DFT results

At the DFT-r2SCAN level, Mn₃Rh₃Pt₂ (space group Cmmm, orthorhombic) shows a conventional cell volume (16 atoms) of 227.2 Å³ and a volume per atom of 14.20 Å³.

According to DFT-r2SCAN, PbTe₂F₁₀ (space group P4̄m2, tetragonal) has a unit cell volume of 212.8 Å³ and a number of atoms in the cell of 13.

At the DFT-r2SCAN level, Gd₂NiSi₂ (space group Cmcm, orthorhombic) shows a unit cell volume of 404.2 Å³ and a number of formula units Z of 4.

At the r2SCAN+rVV10 level, strontium magnesium molybdate (space group I4/m, tetragonal) shows a unit cell volume (Z = 2) of 243.4 Å³ and a volume per atom of 12.17 Å³.